DFT results

HfZrMo4O16 (C2), -1% biaxial strain in the (001) plane by r2SCAN meta-GGA → volume per atom 12.8 Å3/atom
rubidium strontium fluoride (P4/mbm) by r2SCAN meta-GGA → mean Bader basin volume V_Bader of Rb 28.0 Å3, mean Bader basin volume V_Bader of Sr 16.8 Å3, mean Bader basin volume V_Bader of F 18.7 Å3
Cs4Pb3F10 (I4/mmm) by r2SCAN meta-GGA → volume per atom 23.5 Å3/atom
Ta2Zr3VN6 (P-6m2) by HISS → density of states within about 0.4 eV of the Fermi energy 0.298 states/eV per atom
LaNiO2(O2) (P-1) by r2SCAN+U → modulus of rigidity 45 GPa, Young's modulus (Y) 119 GPa
Rb2La2USe6 (C2/m) by r2SCAN+rVV10 → E_f -1.91 eV per atom
AgInSnS4 (Imma) by r2SCAN meta-GGA → effective mass of electrons 0.19 m0
YAlC(021) slab (Cmcm) by r2SCAN+rVV10 → electron work function 2.96 eV
ordered BaIn2.5Ga1.5 (P-4m2) by r2SCAN meta-GGA → volume per atom 27.2 Å3/atom
VMoO5F (P1) by r2SCAN+rVV10 → magnetic moment 0.00 μ_B/atom
Sr2CdP2 (Cmc2_1) by r2SCAN+rVV10 → modulus of rigidity 31 GPa, Young's modulus (Y) 77 GPa
Si3C2 (Cm) by GFN1-xTB (tight binding) → volume per atom 12.9 Å3/atom
La11Y5O24(001) slab (C2), outermost layer LaO2, subsurface La2O, from the bulk band edges by r2SCAN meta-GGA → CBM depth below vacuum 0.56 eV
LiBaBi (P6_3/mmc) by r2SCAN+rVV10 shifted to the HSE06 gap → n_∞ 3.13, high-frequency dielectric constant ε_∞ 9.79, RI at 589 nm 4.14, long-wavelength refractive-index anisotropy 0.192, refractive-index anisotropy at 589 nm 0.269, E_onset (direct absorption, α = 1/μm) 1.19 eV
Cu3Ti2Nb2O12 (C2/m) by r2SCAN meta-GGA → energy above hull (E_hull) 31 meV/atom, cohesion energy 5.91 eV per atom, ρ 5.36 g/cc
NaAuS (Ccc2) by DFT (PBEsol) → volume per atom 22.8 Å3/atom